Calculated properties

According to r²SCAN, Ni₆PdPt₁₂ (R-3, #148) has a resistivity times mean free path along worst axis of 12.9 ×10⁻¹⁶ Ω m² and a spin polarisation of current of 22 %.
According to r²SCAN, BaCuAuSn2 (I-4m2) has a resistivity times mean free path along worst axis of 16.5 ×10⁻¹⁶ Ω m².